orthorhombic chromium monoboride (spin-orbit: if heavy) was studied in phonons alone in r²SCAN, at 300 K, where its phonon-limited resistivity at 300 K in r2SCAN, with any correction for spin-orbit coupling equals 13.56 μΩ cm and its mean free path of electrons at 300 K in r2SCAN, with any correction for spin-orbit coupling equals 5.8 nm.